r²SCAN + spin-orbit coupling predicts that holes in AuNb(PO4)2 (C2/m) (remark: The undoped crystal's own electrons and holes change the coefficient by 10 μV/K or more up to 10¹⁹ per cm³ at 900 K, and the second set's often at heavier doping and lower temperature too. Those values hang on the gap, and on giving electrons and holes the same relaxation time. r2SCAN usually makes a gap too narrow. HSE06 gives these bands a gap of 2.25 eV; The holes are so heavy that they may hop rather than move in bands, which the calculation assumes) has an absolute Seebeck coefficient S(T = 900 K) at doping level N = 1e+18 cm⁻³ of 124 μV K⁻¹, an absolute Seebeck coefficient S(T = 900 K) at doping level N = 1e+19 cm⁻³ of 591 μV K⁻¹, an absolute Seebeck coefficient S(T = 900 K) at doping level N = 1e+20 cm⁻³ of 403 μV K⁻¹ and an absolute Seebeck coefficient S(T = 900 K) at doping level N = 1e+21 cm⁻³ of 201 μV K⁻¹.
HSE06 + spin-orbit coupling gives conduction-band electrons in C16H8Cl2Cu2N4O2 (P-1) (remark: The electrons are so heavy that they may hop rather than move in bands, which the calculation assumes) an absolute Seebeck coefficient S(T = 900 K) at doping level N = 1e+18 cm⁻³ of 329 μV K⁻¹, an absolute Seebeck coefficient S(T = 900 K) at doping level N = 1e+19 cm⁻³ of 100 μV K⁻¹, an absolute Seebeck coefficient S(T = 900 K) at doping level N = 1e+20 cm⁻³ of -300 μV K⁻¹ and an absolute Seebeck coefficient S(T = 900 K) at doping level N = 1e+21 cm⁻³ of -114 μV K⁻¹.
r²SCAN + spin-orbit coupling predicts that conduction-band electrons in zircon-type ScPO4 (I41/amd) has an absolute Seebeck coefficient S(T = 900 K) at doping level N = 1e+18 cm⁻³ of -883 μV K⁻¹, an absolute Seebeck coefficient S(T = 900 K) at doping level N = 1e+19 cm⁻³ of -685 μV K⁻¹, an absolute Seebeck coefficient S(T = 900 K) at doping level N = 1e+20 cm⁻³ of -486 μV K⁻¹ and an absolute Seebeck coefficient S(T = 900 K) at doping level N = 1e+21 cm⁻³ of -286 μV K⁻¹.
r²SCAN + spin-orbit coupling predicts that conduction-band electrons in Ba2PtZrO6 (Fm-3m) has an absolute Seebeck coefficient S(T = 900 K) at doping level N = 1e+18 cm⁻³ of -727 μV K⁻¹, an absolute Seebeck coefficient S(T = 900 K) at doping level N = 1e+19 cm⁻³ of -528 μV K⁻¹, an absolute Seebeck coefficient S(T = 900 K) at doping level N = 1e+20 cm⁻³ of -330 μV K⁻¹ and an absolute Seebeck coefficient S(T = 900 K) at doping level N = 1e+21 cm⁻³ of -136 μV K⁻¹.
HSE06 + spin-orbit coupling gives free holes in Cs2SnAs2 (Ibam) an absolute Seebeck coefficient S(T = 900 K) at doping level N = 1e+18 cm⁻³ of 694 μV K⁻¹, an absolute Seebeck coefficient S(T = 900 K) at doping level N = 1e+19 cm⁻³ of 496 μV K⁻¹, an absolute Seebeck coefficient S(T = 900 K) at doping level N = 1e+20 cm⁻³ of 303 μV K⁻¹ and an absolute Seebeck coefficient S(T = 900 K) at doping level N = 1e+21 cm⁻³ of 138 μV K⁻¹.
HSE06 + spin-orbit coupling gives electrons in B6O (R-3m) an absolute Seebeck coefficient S(T = 900 K) at doping level N = 1e+18 cm⁻³ of -493 μV K⁻¹, an absolute Seebeck coefficient S(T = 900 K) at doping level N = 1e+19 cm⁻³ of -298 μV K⁻¹ and an absolute Seebeck coefficient S(T = 900 K) at doping level N = 1e+20 cm⁻³ of -124 μV K⁻¹.
HSE06 + spin-orbit coupling gives conduction-band electrons in CsCu3O2 (P-3m1) an absolute Seebeck coefficient S(T = 900 K) at doping level N = 1e+18 cm⁻³ of -715 μV K⁻¹, an absolute Seebeck coefficient S(T = 900 K) at doping level N = 1e+19 cm⁻³ of -517 μV K⁻¹, an absolute Seebeck coefficient S(T = 900 K) at doping level N = 1e+20 cm⁻³ of -322 μV K⁻¹ and an absolute Seebeck coefficient S(T = 900 K) at doping level N = 1e+21 cm⁻³ of -144 μV K⁻¹.
r²SCAN + spin-orbit coupling predicts that conduction-band electrons in Ba2Cd2As3 (C2/m) (remark: The undoped crystal's own electrons and holes change the coefficient by 10 μV/K or more up to 10¹⁹ per cm³ at 600 K and up to 10¹⁹ at 900 K, and the second set's often at heavier doping and lower temperature too. Those values hang on the gap, and on giving electrons and holes the same relaxation time. r2SCAN usually makes a gap too narrow. HSE06 gives these bands a gap of 0.65 eV) has an absolute Seebeck coefficient S(T = 900 K) at doping level N = 1e+18 cm⁻³ of -40 μV K⁻¹, an absolute Seebeck coefficient S(T = 900 K) at doping level N = 1e+19 cm⁻³ of -150 μV K⁻¹, an absolute Seebeck coefficient S(T = 900 K) at doping level N = 1e+20 cm⁻³ of -170 μV K⁻¹ and an absolute Seebeck coefficient S(T = 900 K) at doping level N = 1e+21 cm⁻³ of -39 μV K⁻¹.
HSE06 + spin-orbit coupling gives conduction-band electrons in Cu2ZnSnSe2S2 (Fmm2) an absolute Seebeck coefficient S(T = 900 K) at doping level N = 1e+18 cm⁻³ of -399 μV K⁻¹, an absolute Seebeck coefficient S(T = 900 K) at doping level N = 1e+19 cm⁻³ of -232 μV K⁻¹ and an absolute Seebeck coefficient S(T = 900 K) at doping level N = 1e+20 cm⁻³ of -129 μV K⁻¹.
HSE06 + spin-orbit coupling predicts that conduction-band electrons in YF3 (P63/m) has an absolute Seebeck coefficient S(T = 900 K) at doping level N = 1e+18 cm⁻³ of -773 μV K⁻¹, an absolute Seebeck coefficient S(T = 900 K) at doping level N = 1e+19 cm⁻³ of -575 μV K⁻¹, an absolute Seebeck coefficient S(T = 900 K) at doping level N = 1e+20 cm⁻³ of -380 μV K⁻¹ and an absolute Seebeck coefficient S(T = 900 K) at doping level N = 1e+21 cm⁻³ of -213 μV K⁻¹.
r²SCAN + spin-orbit coupling predicts that free holes in HfSnO3 (R-3) has an absolute Seebeck coefficient S(T = 900 K) at doping level N = 1e+18 cm⁻³ of 567 μV K⁻¹, an absolute Seebeck coefficient S(T = 900 K) at doping level N = 1e+19 cm⁻³ of 370 μV K⁻¹, an absolute Seebeck coefficient S(T = 900 K) at doping level N = 1e+20 cm⁻³ of 184 μV K⁻¹ and an absolute Seebeck coefficient S(T = 900 K) at doping level N = 1e+21 cm⁻³ of 54 μV K⁻¹.
r²SCAN + spin-orbit coupling gives holes in Au3P11 (Cm) (remark: The undoped crystal's own electrons and holes change the coefficient by 10 μV/K or more up to 10¹⁸ per cm³ at 900 K, and the second set's often at heavier doping and lower temperature too. Those values hang on the gap, and on giving electrons and holes the same relaxation time. r2SCAN usually makes a gap too narrow. HSE06 gives these bands a gap of 1.06 eV) an absolute Seebeck coefficient S(T = 900 K) at doping level N = 1e+18 cm⁻³ of 248 μV K⁻¹, an absolute Seebeck coefficient S(T = 900 K) at doping level N = 1e+19 cm⁻³ of 304 μV K⁻¹, an absolute Seebeck coefficient S(T = 900 K) at doping level N = 1e+20 cm⁻³ of 145 μV K⁻¹ and an absolute Seebeck coefficient S(T = 900 K) at doping level N = 1e+21 cm⁻³ of 84 μV K⁻¹.
r²SCAN + spin-orbit coupling predicts that conduction-band electrons in ScSbO4 (Cmmm) has an absolute Seebeck coefficient S(T = 900 K) at doping level N = 1e+18 cm⁻³ of -518 μV K⁻¹, an absolute Seebeck coefficient S(T = 900 K) at doping level N = 1e+19 cm⁻³ of -322 μV K⁻¹ and an absolute Seebeck coefficient S(T = 900 K) at doping level N = 1e+20 cm⁻³ of -146 μV K⁻¹.
HSE06 + spin-orbit coupling predicts that holes in Bi4GeTe7 (P-3m1) has an absolute Seebeck coefficient S(T = 900 K) at doping level N = 1e+20 cm⁻³ of 160 μV K⁻¹.
HSE06 + spin-orbit coupling predicts that free holes in Cu2HgGeSeS3 (Cm) has an absolute Seebeck coefficient S(T = 900 K) at doping level N = 1e+18 cm⁻³ of 652 μV K⁻¹, an absolute Seebeck coefficient S(T = 900 K) at doping level N = 1e+19 cm⁻³ of 516 μV K⁻¹, an absolute Seebeck coefficient S(T = 900 K) at doping level N = 1e+20 cm⁻³ of 325 μV K⁻¹ and an absolute Seebeck coefficient S(T = 900 K) at doping level N = 1e+21 cm⁻³ of 156 μV K⁻¹.
r²SCAN + spin-orbit coupling gives free holes in antiperovskite Sc3TlC (remark: The undoped crystal's own electrons and holes change the coefficient by 10 μV/K or more up to 10²⁰ per cm³ at 300 K, up to 10²⁰ at 600 K and up to 10²¹ at 900 K, and the second set's often at heavier doping and lower temperature too. Those values, of which some even have their sign reversed, hang on the overlap, and on giving electrons and holes the same relaxation time. r2SCAN can close a real gap. HSE06 gives these bands no gap) an absolute Seebeck coefficient S(T = 900 K) at doping level N = 1e+18 cm⁻³ of 7 μV K⁻¹, an absolute Seebeck coefficient S(T = 900 K) at doping level N = 1e+19 cm⁻³ of 10 μV K⁻¹, an absolute Seebeck coefficient S(T = 900 K) at doping level N = 1e+20 cm⁻³ of 33 μV K⁻¹ and an absolute Seebeck coefficient S(T = 900 K) at doping level N = 1e+21 cm⁻³ of 118 μV K⁻¹.
r²SCAN + spin-orbit coupling gives conduction-band electrons in La5YN6 (C2/m) (remark: The undoped crystal's own electrons and holes change the coefficient by 10 μV/K or more up to 10¹⁸ per cm³ at 300 K, up to 10¹⁹ at 600 K and up to 10²⁰ at 900 K, and the second set's often at heavier doping and lower temperature too. Those values hang on the gap, and on giving electrons and holes the same relaxation time. r2SCAN usually makes a gap too narrow. HSE06 gives these bands a gap of 0.74 eV) an absolute Seebeck coefficient S(T = 900 K) at doping level N = 1e+18 cm⁻³ of -125 μV K⁻¹, an absolute Seebeck coefficient S(T = 900 K) at doping level N = 1e+19 cm⁻³ of -143 μV K⁻¹, an absolute Seebeck coefficient S(T = 900 K) at doping level N = 1e+20 cm⁻³ of -184 μV K⁻¹ and an absolute Seebeck coefficient S(T = 900 K) at doping level N = 1e+21 cm⁻³ of -72 μV K⁻¹.
HSE06 + spin-orbit coupling gives conduction-band electrons in Ba2Sc2(B2O5)(BO3)2 (C2/c) an absolute Seebeck coefficient S(T = 900 K) at doping level N = 1e+18 cm⁻³ of -706 μV K⁻¹, an absolute Seebeck coefficient S(T = 900 K) at doping level N = 1e+19 cm⁻³ of -507 μV K⁻¹, an absolute Seebeck coefficient S(T = 900 K) at doping level N = 1e+20 cm⁻³ of -308 μV K⁻¹ and an absolute Seebeck coefficient S(T = 900 K) at doping level N = 1e+21 cm⁻³ of -100 μV K⁻¹.
HSE06 + spin-orbit coupling gives free holes in SbTe (P-3m1) an absolute Seebeck coefficient S(T = 900 K) at doping level N = 1e+20 cm⁻³ of 79 μV K⁻¹.
HSE06 + spin-orbit coupling predicts that electrons in Ga7AlP8 (F-43m) has an absolute Seebeck coefficient S(T = 900 K) at doping level N = 1e+18 cm⁻³ of -667 μV K⁻¹, an absolute Seebeck coefficient S(T = 900 K) at doping level N = 1e+19 cm⁻³ of -469 μV K⁻¹, an absolute Seebeck coefficient S(T = 900 K) at doping level N = 1e+20 cm⁻³ of -276 μV K⁻¹ and an absolute Seebeck coefficient S(T = 900 K) at doping level N = 1e+21 cm⁻³ of -128 μV K⁻¹.
HSE06 + spin-orbit coupling gives free holes in CaYCuSeS2 (Cmcm) an absolute Seebeck coefficient S(T = 900 K) at doping level N = 1e+18 cm⁻³ of 710 μV K⁻¹, an absolute Seebeck coefficient S(T = 900 K) at doping level N = 1e+19 cm⁻³ of 512 μV K⁻¹, an absolute Seebeck coefficient S(T = 900 K) at doping level N = 1e+20 cm⁻³ of 316 μV K⁻¹ and an absolute Seebeck coefficient S(T = 900 K) at doping level N = 1e+21 cm⁻³ of 133 μV K⁻¹.
HSE06 + spin-orbit coupling gives free holes in BaSnV2O8 (C2/m) an absolute Seebeck coefficient S(T = 900 K) at doping level N = 1e+18 cm⁻³ of 794 μV K⁻¹, an absolute Seebeck coefficient S(T = 900 K) at doping level N = 1e+19 cm⁻³ of 596 μV K⁻¹, an absolute Seebeck coefficient S(T = 900 K) at doping level N = 1e+20 cm⁻³ of 398 μV K⁻¹ and an absolute Seebeck coefficient S(T = 900 K) at doping level N = 1e+21 cm⁻³ of 206 μV K⁻¹.
r²SCAN + spin-orbit coupling predicts that free holes in PdSiSe3 (C2/m) (remark: The undoped crystal's own electrons and holes change the coefficient by 10 μV/K or more up to 10¹⁸ per cm³ at 900 K, and the second set's often at heavier doping and lower temperature too. Those values hang on the gap, and on giving electrons and holes the same relaxation time. r2SCAN usually makes a gap too narrow) has an absolute Seebeck coefficient S(T = 900 K) at doping level N = 1e+18 cm⁻³ of 475 μV K⁻¹, an absolute Seebeck coefficient S(T = 900 K) at doping level N = 1e+19 cm⁻³ of 592 μV K⁻¹, an absolute Seebeck coefficient S(T = 900 K) at doping level N = 1e+20 cm⁻³ of 399 μV K⁻¹ and an absolute Seebeck coefficient S(T = 900 K) at doping level N = 1e+21 cm⁻³ of 210 μV K⁻¹.
HSE06 + spin-orbit coupling gives free holes in double perovskite NaBa2ReO6 an absolute Seebeck coefficient S(T = 900 K) at doping level N = 1e+18 cm⁻³ of 866 μV K⁻¹, an absolute Seebeck coefficient S(T = 900 K) at doping level N = 1e+19 cm⁻³ of 667 μV K⁻¹, an absolute Seebeck coefficient S(T = 900 K) at doping level N = 1e+20 cm⁻³ of 469 μV K⁻¹ and an absolute Seebeck coefficient S(T = 900 K) at doping level N = 1e+21 cm⁻³ of 270 μV K⁻¹.
HSE06 + spin-orbit coupling gives conduction-band electrons in Ba2InSbSe5 (Cmc21) an absolute Seebeck coefficient S(T = 900 K) at doping level N = 1e+18 cm⁻³ of -611 μV K⁻¹, an absolute Seebeck coefficient S(T = 900 K) at doping level N = 1e+19 cm⁻³ of -414 μV K⁻¹, an absolute Seebeck coefficient S(T = 900 K) at doping level N = 1e+20 cm⁻³ of -228 μV K⁻¹ and an absolute Seebeck coefficient S(T = 900 K) at doping level N = 1e+21 cm⁻³ of -66 μV K⁻¹.
HSE06 + spin-orbit coupling gives electrons in Ba4Nb2O9 (P-3m1) an absolute Seebeck coefficient S(T = 900 K) at doping level N = 1e+18 cm⁻³ of -767 μV K⁻¹, an absolute Seebeck coefficient S(T = 900 K) at doping level N = 1e+19 cm⁻³ of -568 μV K⁻¹, an absolute Seebeck coefficient S(T = 900 K) at doping level N = 1e+20 cm⁻³ of -370 μV K⁻¹ and an absolute Seebeck coefficient S(T = 900 K) at doping level N = 1e+21 cm⁻³ of -173 μV K⁻¹.
r²SCAN + spin-orbit coupling predicts that conduction-band electrons in AgBiMo2O8 (I-4) has an absolute Seebeck coefficient S(T = 900 K) at doping level N = 1e+18 cm⁻³ of -755 μV K⁻¹, an absolute Seebeck coefficient S(T = 900 K) at doping level N = 1e+19 cm⁻³ of -556 μV K⁻¹, an absolute Seebeck coefficient S(T = 900 K) at doping level N = 1e+20 cm⁻³ of -359 μV K⁻¹ and an absolute Seebeck coefficient S(T = 900 K) at doping level N = 1e+21 cm⁻³ of -167 μV K⁻¹.
HSE06 + spin-orbit coupling predicts that conduction-band electrons in delafossite LaCuO2 (R-3m) has an absolute Seebeck coefficient S(T = 900 K) at doping level N = 1e+18 cm⁻³ of -705 μV K⁻¹, an absolute Seebeck coefficient S(T = 900 K) at doping level N = 1e+19 cm⁻³ of -507 μV K⁻¹, an absolute Seebeck coefficient S(T = 900 K) at doping level N = 1e+20 cm⁻³ of -311 μV K⁻¹ and an absolute Seebeck coefficient S(T = 900 K) at doping level N = 1e+21 cm⁻³ of -135 μV K⁻¹.
r²SCAN + spin-orbit coupling gives conduction-band electrons in L21 Ru2TiGe (remark: The undoped crystal's own electrons and holes change the coefficient by 10 μV/K or more up to 10¹⁹ per cm³ at 300 K, up to 10²⁰ at 600 K and up to 10²¹ at 900 K, and the second set's often at heavier doping and lower temperature too. Those values, of which some even have their sign reversed, hang on the gap, and on giving electrons and holes the same relaxation time. HSE06 gives these bands a gap of 0.69 eV) an absolute Seebeck coefficient S(T = 900 K) at doping level N = 1e+18 cm⁻³ of 72 μV K⁻¹, an absolute Seebeck coefficient S(T = 900 K) at doping level N = 1e+19 cm⁻³ of 62 μV K⁻¹, an absolute Seebeck coefficient S(T = 900 K) at doping level N = 1e+20 cm⁻³ of -58 μV K⁻¹ and an absolute Seebeck coefficient S(T = 900 K) at doping level N = 1e+21 cm⁻³ of -193 μV K⁻¹.
r²SCAN + spin-orbit coupling gives electrons in Sr4Al6O12Se (I-43m) an absolute Seebeck coefficient S(T = 900 K) at doping level N = 1e+18 cm⁻³ of -524 μV K⁻¹, an absolute Seebeck coefficient S(T = 900 K) at doping level N = 1e+19 cm⁻³ of -327 μV K⁻¹ and an absolute Seebeck coefficient S(T = 900 K) at doping level N = 1e+20 cm⁻³ of -147 μV K⁻¹.
HSE06 + spin-orbit coupling gives conduction-band electrons in WTe2 (P-6m2) an absolute Seebeck coefficient S(T = 900 K) at doping level N = 1e+18 cm⁻³ of -582 μV K⁻¹, an absolute Seebeck coefficient S(T = 900 K) at doping level N = 1e+19 cm⁻³ of -518 μV K⁻¹, an absolute Seebeck coefficient S(T = 900 K) at doping level N = 1e+20 cm⁻³ of -324 μV K⁻¹ and an absolute Seebeck coefficient S(T = 900 K) at doping level N = 1e+21 cm⁻³ of -141 μV K⁻¹.
HSE06 + spin-orbit coupling predicts that electrons in KSb(PO4)2 (R-3) has an absolute Seebeck coefficient S(T = 900 K) at doping level N = 1e+18 cm⁻³ of -633 μV K⁻¹, an absolute Seebeck coefficient S(T = 900 K) at doping level N = 1e+19 cm⁻³ of -435 μV K⁻¹, an absolute Seebeck coefficient S(T = 900 K) at doping level N = 1e+20 cm⁻³ of -242 μV K⁻¹ and an absolute Seebeck coefficient S(T = 900 K) at doping level N = 1e+21 cm⁻³ of -69 μV K⁻¹.